Simulation summary

r2SCAN+rVV10 run on monoclinic V3O2Te4 (C2/m) finished: fractional change in magnetic moment per fractional change in volume = 0.13
r²SCAN run on monoclinic Rb3CeF7 (Cm) finished: E_hull = 6 meV/atom, E_coh = 4.62 eV per atom, density = 3.75 g/cc
PET-MAD-S 1.6 (machine-learned potential) run on orthorhombic TiTaWMo (Pmmm) finished: G_VRH = 47.35 GPa, aggregate Young's modulus Y (VRH) = 130.6 GPa, νH = 0.380, polycrystalline longitudinal sound velocity = 4.360 km s⁻¹, aggregate shear-wave velocity VS = 1.921 km s⁻¹, θD from the mean sound velocity = 253.8 K
r2SCAN+rVV10 run on RbGdMgTe3 (Cmcm) finished: m*h,a = 0.29 mₑ, hole effective mass along [010] = 1.9 mₑ, mh* along c = 2.3 mₑ
r²SCAN run on monoclinic Ti2RhS4 (C2/m) finished: volume per atom = 16.5 Å^3/atom
HSE run on tetragonal Rb2CdSnTe4 (I-42m) finished: calculated E_gap = 1.51 eV
r²SCAN run on Na3Ca2BiO6 (Fddd) finished: clamped-ion dielectric permittivity ε(∞) = 3.52, ionic contribution to the dielectric constant = 6.98, real part of the refractive index = 1.88, birefringence Δn = 0.084, reflectivity below the band gap = 0.093, electronic polarizability αe = 17.5 Å³ per formula unit
r²SCAN run on monoclinic Sc3Se4 (C2/m), (1 0 0) face, a half-occupied layer of Sc termination above 2 Se finished: outward shift δz of outer Sc atoms with respect to mid-slab = -0.57 Å
r2SCAN + SOC run on K5LaO4 (Immm) finished: spin-orbit-induced spin splitting in the valence band = 0.00 meV, valence-band linear Rashba/Dresselhaus spin-splitting coefficient = 0.00 eV Å, spin splitting ΔCB = 0.00 meV, SOC-induced spin-splitting parameter α (conduction band) = 0.00 eV Å
r²SCAN run on orthorhombic Y4Pd3Si (Pmm2), (0 0 1) face, Y termination above Pd finished: workfunction = 3.11 eV
PBE0 run on orthorhombic CuNCO (Cmcm) finished: calculated E_gap = 3.83 eV
r²SCAN run on ZrPdIn2 (Cmcm) finished: bare conduction-electron plasma energy Ep = 3.43 eV, lowest principal unscreened plasma frequency = 2.90 eV, position of the lowest plasmon resonance = 12.82 eV, solar absorptance αs (opaque) = 47 %, fraction of daylight transmitted by a 10-nm-thick film = 25 %, width of the hyperbolic region = 0.00 eV
r²SCAN run on ScNb5C6 (C2/m) finished: CIELAB lightness = 65, CIELAB red-green coordinate a* = 6, CIE b* = -2, chroma in the CIE L*a*b* colour space = 7
r2SCAN with HSE06 band edges run on VZn3/AlGaN2(000-1) interface (remark: this method failed its lab check) finished: Schottky barrier Φn = 2.59 eV
HSE run on monoclinic NaGeNbO5 (P21/c) finished: calculated smallest valence-to-conduction band separation at the same k-point = 4.88 eV, calculated band gap with SOC = 4.88 eV
r²SCAN run on hexagonal Ba3MgRu2O9 (P63/mmc), absolute temperature 600 K finished: frequency at 50% cumulative lattice thermal conductivity for 100 nm grains = 65 1/cm, frequency at 90% cumulative lattice thermal conductivity for 100 nm grains = 268 1/cm